r2SCAN+U run on perovskite CrInO3, 600 K finished: phonon thermal conductivity in the a direction inside one 100 nm grain = 2.1 W m⁻¹ K⁻¹, lattice thermal conductivity along the b axis within a single 100 nm grain = 1.9 W m⁻¹ K⁻¹, intragranular κ_lat along the c axis (grain size 100 nm) = 1.8 W m⁻¹ K⁻¹
r2SCAN+U run on Ba2Fe2O13Ti4 (#12), 300 K finished: phonon thermal conductivity in the a direction inside one 100 nm grain = 2.0 W m⁻¹ K⁻¹, lattice thermal conductivity along the b axis within a single 100 nm grain = 4.0 W m⁻¹ K⁻¹, intragranular κ_lat along the c axis (grain size 100 nm) = 2.6 W m⁻¹ K⁻¹
r2SCAN+U+rVV10 run on high-temperature monoclinic CrI3, 300 K finished: phonon thermal conductivity in the a direction inside one 100 nm grain = 2.4 W m⁻¹ K⁻¹, lattice thermal conductivity along the b axis within a single 100 nm grain = 2.3 W m⁻¹ K⁻¹, intragranular κ_lat along the c axis (grain size 100 nm) = 0.65 W m⁻¹ K⁻¹
r²SCAN run on Sr6CdZr(BO3)6 (R-3), at 300 K finished: phonon thermal conductivity in the a direction inside one 100 nm grain = 1.2 W m⁻¹ K⁻¹, lattice thermal conductivity along the b axis within a single 100 nm grain = 1.2 W m⁻¹ K⁻¹, intragranular κ_lat along the c axis (grain size 100 nm) = 1.4 W m⁻¹ K⁻¹
r²SCAN run on F6InSc (#148), 300 K finished: phonon thermal conductivity in the a direction inside one 100 nm grain = 2.5 W m⁻¹ K⁻¹, lattice thermal conductivity along the b axis within a single 100 nm grain = 2.5 W m⁻¹ K⁻¹, intragranular κ_lat along the c axis (grain size 100 nm) = 3.3 W m⁻¹ K⁻¹
r2SCAN+U run on BMnO3 (#15), 300 K finished: phonon thermal conductivity in the a direction inside one 100 nm grain = 9.3 W m⁻¹ K⁻¹, lattice thermal conductivity along the b axis within a single 100 nm grain = 15 W m⁻¹ K⁻¹, intragranular κ_lat along the c axis (grain size 100 nm) = 6.1 W m⁻¹ K⁻¹
r2SCAN+rVV10 run on GaSiTe3 (#162), 300 K finished: phonon thermal conductivity in the a direction inside one 100 nm grain = 1.2 W m⁻¹ K⁻¹, lattice thermal conductivity along the b axis within a single 100 nm grain = 1.2 W m⁻¹ K⁻¹, intragranular κ_lat along the c axis (grain size 100 nm) = 0.39 W m⁻¹ K⁻¹
r²SCAN run on O4VYb (#141), 300 K finished: phonon thermal conductivity in the a direction inside one 100 nm grain = 3.6 W m⁻¹ K⁻¹, lattice thermal conductivity along the b axis within a single 100 nm grain = 3.6 W m⁻¹ K⁻¹, intragranular κ_lat along the c axis (grain size 100 nm) = 4.8 W m⁻¹ K⁻¹